Calculated properties

Compound; Space group; Theory; Unit cell volume (31 atoms) [Å³]; Volume per atom [Å³]
Mg9Ni4Al2O16; P4/mmm; r2SCAN+U; 288.9; 9.320